Simulation summary

We ran r2SCAN on Sr2RuAlO6 in Fm-3m (+1% biaxial strain in the (001) plane) (remark: not the ground state) and found that its largest on-site spin moment is 1.706 μ_B, its E_strained − E_unstrained is 2.401 meV per atom and its average in-plane normal stress (+ tensile, − compressive) is 3.298 GPa.
When a (11-20)-oriented surface of CuAgF6 in R-3 (7.9 Å thick layer) is calculated with PBEsol (remark: doubtful), the largest on-site spin moment is 0.000 μ_B.
When Mg4MnCd3S4Te4 in Cm is calculated with TPSSh, the largest on-site spin moment is 4.434 μ_B.
When the (010) surface of GdNbO4 in C2/c (5.5 Å film) is calculated with PBEsol, the largest on-site spin moment is 6.830 μ_B.
When TiLiTe2 in P-3m1 is calculated with HSE06, the largest on-site spin moment is 0.976 μ_B.
When NiV2O6 in C2/m is calculated with TPSSh, the largest on-site spin moment is 1.610 μ_B.
When AlFeCu2O4 in P-3m1 is calculated with r2SCAN, the largest on-site spin moment is 4.003 μ_B.
We ran HSE06 on VNi2AgS4 in P-42m ((001) in-plane biaxial strain of -1%) and found that its largest on-site spin moment is 0.905 μ_B.
We ran r2SCANh on UNa2F6 in Immm and found that its largest on-site spin moment is 1.980 μ_B.
When Mn2Na3SbO6 in C2/m is calculated with SCAN+rVV10, the largest on-site spin moment is 4.499 μ_B.
When FeYSrBaO6 in F-43m is calculated with PBEsol, the largest on-site spin moment is 2.294 μ_B.
We ran PBEsol+U on a sheet of PuCl3 and found that its largest on-site spin moment is 5.089 μ_B.
When Mo2CuZnO8 in P-1 (at 8 GPa) is calculated with HSE06, the largest on-site spin moment is 0.742 μ_B.
We ran r2SCAN on MnBiSe2I in C2/m (remark: not the ground state) and found that its largest on-site spin moment is 4.585 μ_B.
We ran HSEsol on FeCuSbAsO6 in R3 (remark: doubtful: the cells may be in different spin or electronic states, so their differences needn't come from the stated change) and found that its largest on-site spin moment is 3.522 μ_B.
When WMoOF8 in Cm is calculated with LDA, the largest on-site spin moment is 1.196 μ_B.
We ran r2SCAN+rVV10 on Ru4Ir5Co3 in P3m1 and found that its largest on-site spin moment is 1.962 μ_B.
When NbGd3O7 in C222_1 (at 5 GPa) is calculated with r2SCAN, the largest on-site spin moment is 6.747 μ_B.
When a (11-20)-oriented surface of Co2BaF6 in P-31m (8.0 Å thick layer) is calculated with r2SCAN+rVV10, the largest on-site spin moment is 2.693 μ_B.
When O (oxygen) in P4_2/mnm is calculated with r2SCAN+D4, the largest on-site spin moment is 0.830 μ_B and the median optical transition energy is 15.14 eV.
We ran optB86b-vdW+U+SOC on hexagonal Gd2O3 in P-3m1 (+1% biaxial strain in the (10-10) plane) and found that its largest on-site spin moment is 6.801 μ_B and its maximum absolute local orbital moment is 0.008 μ_B.
When Zn2CrS4 in P1 is calculated with HSE06 (remark: not the ground state), the largest on-site spin moment is 1.985 μ_B.
When ScGdO2 in R-3m is calculated with r2SCAN50, the largest on-site spin moment is 6.855 μ_B.
When a (110)-oriented surface of NpCl4 (neptunium tetrachloride) in I4_1/amd (14.5 Å thick layer) is calculated with r2SCAN, the largest on-site spin moment is 2.933 μ_B.